DFT results

## NiSi64 (nickel silicide) (R-3m, no. 166), aluminum at the silicon position (Al_{Si})
r2SCAN, against HSE06's band edges results
deepest defect level measured from the nearest band edge: 0.36 eV
acceptor ionization energy ΔEA from the valence band edge: 0.36 eV

## C5H7ON3S·3H2O (P-1, no. 2), phosphorus at the sulfur position (P_{S})
r2SCAN+rVV10, against HSE06's band edges results
deepest defect level measured from the nearest band edge: 1.72 eV
donor ionization energy ΔED from the conduction band edge: 2.87 eV
acceptor ionization energy ΔEA from the valence band edge: 2.48 eV
classical barrier for nonradiative carrier capture: 2.36 eV
photon energy at the acceptor emission maximum: 2.04 eV

## Mg3BN3 (P63/mmc), interstitial Al
r2SCAN, against HSE06's band edges results
deepest defect level measured from the nearest band edge: 1.26 eV